Simulation summary

Compound & Symmetry & Case & Theory & Remark & Result \\
\hline
Y$_{4}$GeBiSe$_{2}$ & P2/m, no. 10 & - & hybrid DFT (HSE06) & - & density of states within about 0.4 eV of the Fermi energy 0.239 states/eV per atom \\
YPd$_{2}$In & I4/mmm, no. 139 & - & DFT (r2SCAN) & - & shear modulus G 33 GPa; tensile modulus 91 GPa \\
LiCrMo$_{2}$O$_{8}$ & P$\bar{1}$, no. 2 & - & r²SCAN+U & - & electron effective mass at 4° from the a axis 2.7 m_0; electron effective mass along a direction 6° from the reciprocal axis c* 6.0 m_0; m$_{e}$* at 3° from the (010) plane normal 27 m_0 \\
GdInO$_{3}$ (gadolinium indate) & Pnma, no. 62 & - & DFT (r2SCAN) & - & enthalpy of formation -2.8 eV per atom \\
V2RuGa & Immm & - & DFT (r2SCAN) & - & imaginary part of the dielectric constant due to interband transitions at 3 eV 22; imaginary part of the dielectric constant due to interband transitions at 5 eV 11 \\
Ba$_{5}$SrIn$_{3}$ & P6$_{3}$/mcm, no. 193 & - & DFT (r2SCAN) & - & CIELAB lightness L* 73; a* value 6; CIE 1976 b* coordinate 4; C* (CIELAB color) 7 \\
P63/mmc PdTe(10-10) on Amm2 BaTiO3(010) & - & - & r²SCAN+rVV10 with HSE06 band edges & this method failed a lab check: a barrier's change between two metals on one substrate & n-SBH 1.93 eV; p-SBH 1.59 eV \\
Mg4IrRh3 & R-3m & (10-10) surface, 5.0 Å film & hybrid DFT (HSE06) & - & computed bandgap energy 0.0 eV \\
AlB$_{3}$N$_{2}$P$_{2}$ & Cm, no. 8 & - & DFT (LDA) & doubtful: it includes the strain energy of another functional's geometry & enthalpy of formation -0.4 eV per atom \\
TiO$_{2}$(101) (I4$_{1}$/amd) on top of IrO$_{2}$(100) (P4$_{2}$/mnm) & - & - & r²SCAN+rVV10 & this method missed its lab check & film material's bulk static relative permittivity normal to the interface 54.2; bulk high-frequency dielectric constant of the film material along the film normal 6.12 \\
Mn$_{5}$B$_{6}$ & Cmmm, no. 65 & - & DFT (r2SCAN) & metallic, and in good metals electrons carry most of the heat & B/G 1.29; compressional wave velocity 8.94 km s⁻¹; shear wave velocity 5.51 km s⁻¹; average sound velocity 6.08 km s⁻¹; θ$_{D}$ 897 K; minimal lattice thermal conductivity (k$_{min}$) 2.7 W/(m K) \\
Pu$_{2}$Ru$_{2}$CP$_{2}$ & C2/m, no. 12 & - & DFT (r2SCAN) & - & volume 17 A^3/atom \\
TiNb$_{5}$Rh$_{6}$ & Immm, no. 71 & - & DFT (r2SCAN) & - & imaginary part of the dielectric constant due to interband transitions at 3 eV 23; imaginary part of the dielectric constant due to interband transitions at 5 eV 14 \\
CoNi$_{6}$Pd & Fm$\bar{3}$m, no. 225 & double counting: fixed, bands: r2scan, kelvin: 600 & r²SCAN+DMFT at 600 K with a fixed double counting & - & DMFT magnetic-ion character of the band-edge states (lesser of the two edge values, 0 if there is no gap or a broad band defines it) 0.00 % \\
Zn$_{2}$GeO$_{4}$ (zinc germanate) & P4$_{1}$22, no. 91 & - & r²SCAN shifted to the HSE06 gap & - & E$_{onset}$ (direct absorption, α = 1/μm) 4.48 eV; computed E$_{onset}$ − E$_{g}$ 0.74 eV; E$_{onset}$ (direct absorption, α = 10/μm) 5.13 eV; linear absorption coefficient (direct transitions, 589 nm) 0.00 per μm; ideal PCE at 0.5 μm absorber thickness (direct transitions only) 0.0 % \\
BaZnPF & P4/nmm, no. 129 & Zn vacancy & DD-RSH-CAM & further charges may be stable & E(3+/0) - E$_{VBM}$ 0.42 eV; E$_{CBM}$ - E(3+/0) 1.32 eV; E(0/2-) - E$_{VBM}$ 0.53 eV; E$_{CBM}$ - E(0/2-) 1.22 eV \\